Simulation summary

r2SCAN, harmonic predicts that ScAu2Zn [No. 225] (at: X) has a ratio of the lowest phonon gap's upper edge to its lower (1 if there is no gap) by r2SCAN of 1.23, a zero-point energy by r2SCAN of 20.6 meV per atom, a vibrational entropy at 298 K by r2SCAN of 185.6 J/(mol K) and a lowest phonon at X (negative if imaginary) by r2SCAN of 15 cm⁻¹. r2SCAN, harmonic predicts that CaScB3O7 [No. 4] has a ratio of the lowest phonon gap's upper edge to its lower (1 if there is no gap) by r2SCAN of 1, a zero-point energy by r2SCAN of 106.8 meV per atom and a vibrational entropy at 298 K by r2SCAN of 126 J/(mol K). r2SCAN, harmonic gives Sc3Cu3Sb4 [I-43d] a ratio of the lowest phonon gap's upper edge to its lower (1 if there is no gap) by r2SCAN of 1, a zero-point energy by r2SCAN of 27.0 meV per atom and a vibrational entropy at 298 K by r2SCAN of 363 J/(mol K). r2SCAN, harmonic predicts that DyPdCd2 [No. 63] has a ratio of the lowest phonon gap's upper edge to its lower (1 if there is no gap) by r2SCAN of 1, a zero-point energy by r2SCAN of 18.9 meV per atom and a vibrational entropy at 298 K by r2SCAN of 179.2 J/(mol K). r2SCAN, harmonic gives MoGeSi [No. 129] a ratio of the lowest phonon gap's upper edge to its lower (1 if there is no gap) by r2SCAN of 1, a zero-point energy by r2SCAN of 48.0 meV per atom and a vibrational entropy at 298 K by r2SCAN of 69.9 J/(mol K). r2SCAN, harmonic predicts that PmAu5 [No. 216] has a ratio of the lowest phonon gap's upper edge to its lower (1 if there is no gap) by r2SCAN of 1, a zero-point energy by r2SCAN of 15.2 meV per atom and a vibrational entropy at 298 K by r2SCAN of 317.4 J/(mol K). r2SCAN, harmonic gives TbScSe2 [R-3m] a ratio of the lowest phonon gap's upper edge to its lower (1 if there is no gap) by r2SCAN of 1.19, a zero-point energy by r2SCAN of 25.3 meV per atom and a vibrational entropy at 298 K by r2SCAN of 158.8 J/(mol K). r2SCAN+rVV10, harmonic predicts that Na2Sn4O9 [P-3c1] (element: Na) has a ratio of the lowest phonon gap's upper edge to its lower (1 if there is no gap) by r2SCAN of 1.04, a zero-point energy by r2SCAN of 66.9 meV per atom, a vibrational entropy at 298 K by r2SCAN of 278 J/(mol K), a mean frequency of Na's vibrations by r2SCAN of 246 cm⁻¹, a mean force constant of Na by r2SCAN of 88 N/m and a root-mean-square displacement of Na along one axis at 0 K by r2SCAN of 0.0571 Å. r2SCAN, harmonic predicts that Cd3Sb2O8 [No. 88] has a ratio of the lowest phonon gap's upper edge to its lower (1 if there is no gap) by r2SCAN of 1.01, a zero-point energy by r2SCAN of 61.5 meV per atom and a vibrational entropy at 298 K by r2SCAN of 292 J/(mol K). r2SCAN, harmonic gives Hf2AlB6 [No. 191] a ratio of the lowest phonon gap's upper edge to its lower (1 if there is no gap) by r2SCAN of 1.13, a zero-point energy by r2SCAN of 90.5 meV per atom and a vibrational entropy at 298 K by r2SCAN of 122.4 J/(mol K). r2SCAN+rVV10, harmonic predicts that SnS [No. 198] has a ratio of the lowest phonon gap's upper edge to its lower (1 if there is no gap) by r2SCAN of 1.43, a zero-point energy by r2SCAN of 28.2 meV per atom and a vibrational entropy at 298 K by r2SCAN of 77.4 J/(mol K). In experiments on SnS (α), the standard entropy is 77 J/(mol K) (298 K). r2SCAN, harmonic predicts that Sc4SnS2 [No. 63] has a ratio of the lowest phonon gap's upper edge to its lower (1 if there is no gap) by r2SCAN of 1.22, a zero-point energy by r2SCAN of 38.7 meV per atom and a vibrational entropy at 298 K by r2SCAN of 203.7 J/(mol K). r2SCAN, harmonic predicts that rock-salt ScBi [Fm-3m] has a ratio of the lowest phonon gap's upper edge to its lower (1 if there is no gap) by r2SCAN of 1.44, a zero-point energy by r2SCAN of 23.8 meV per atom and a vibrational entropy at 298 K by r2SCAN of 81.0 J/(mol K). r2SCAN, harmonic gives PbTa2O6 [Pnma] (element: Pb) a ratio of the lowest phonon gap's upper edge to its lower (1 if there is no gap) by r2SCAN of 1.04, a zero-point energy by r2SCAN of 61.9 meV per atom, a vibrational entropy at 298 K by r2SCAN of 210.6 J/(mol K), a mean frequency of Pb's vibrations by r2SCAN of 65 cm⁻¹, a mean force constant of Pb by r2SCAN of 76 N/m and a root-mean-square displacement of Pb along one axis at 0 K by r2SCAN of 0.0382 Å. r2SCAN+rVV10, harmonic predicts that AgSbTeS [No. 62] has a ratio of the lowest phonon gap's upper edge to its lower (1 if there is no gap) by r2SCAN of 1.06, a zero-point energy by r2SCAN of 23.0 meV per atom and a vibrational entropy at 298 K by r2SCAN of 179.6 J/(mol K). r2SCAN+rVV10, harmonic predicts that Tm2C2Te [C2/m] has a ratio of the lowest phonon gap's upper edge to its lower (1 if there is no gap) by r2SCAN of 1.73, a zero-point energy by r2SCAN of 54.7 meV per atom and a vibrational entropy at 298 K by r2SCAN of 153.0 J/(mol K).